We ran PBEsol on HSE06 bands on electrons as charge carriers in chalcopyrite AgAlSe2 and found that its density of states mass of all valleys at 300 K is 0.17 m_e, its effective density of states at 300 K is 0.17 ×10¹⁹ per cm³, its modelled Seebeck coefficient at 1e18 per cm3 at 300 K is -240 μV/K, its modelled highest power factor at 300 K is 6.0 μW/(cm K²), its electronic permittivity is 5.90 and its static permittivity is 8.4.
We ran PBEsol on HSE06 bands on electrons in beta-InSe (space group P63/mmc) and found that its density of states mass of all valleys at 300 K is 0.13 m_e, its effective density of states at 300 K is 0.12 ×10¹⁹ per cm³, its modelled Seebeck coefficient at 1e18 per cm3 at 300 K is -220 μV/K, its modelled highest power factor at 300 K is 8.5 μW/(cm K²), its electronic permittivity is 6.80 and its static permittivity is 9.3.
We ran PBEsol on HSE06 bands on electrons in 1T-ZrSe2 (space group P-3m1) (remark: The power factor isn't converged with the carriers' mesh of wavevectors) and found that its density of states mass of all valleys at 300 K is 1.6 m_e, its effective density of states at 300 K is 5.1 ×10¹⁹ per cm³, its modelled Seebeck coefficient at 1e18 per cm3 at 300 K is -510 μV/K, its modelled highest power factor at 300 K is 12 μW/(cm K²), its electronic permittivity is 11.8 and its static permittivity is 64.4.